Calculated properties

We ran r²SCAN+rVV10 on SrCoGa (space group No. 129) and found that its unit-cell volume (6 atoms) is 135.2 Å³. We ran r²SCAN+rVV10 on La4SiPSe2 (space group No. 10) and found that its conventional cell volume is 229.9 Å³ and its number of formula units Z is 1. When K2Sn2S5 (space group No. 15) is calculated with rev-vdW-DF2, the unit-cell volume is 951.5 Å³ and the number of atoms in the cell is 36. We ran LDA on Cd2Cl3Br (space group P3m1) and found that its cell volume V is 142.0 Å³, its number of atoms in the cell is 6 and its volume per atom is 23.67 Å³.